Simulation summary

With r2SCAN, we obtain for NbSb in P2₁3 a CIE L* of 75, a CIELAB a* (+ red, − green) of 0.00, a CIE 1976 b* coordinate of 5 and a colour coordinate C* (CIELAB) of 5.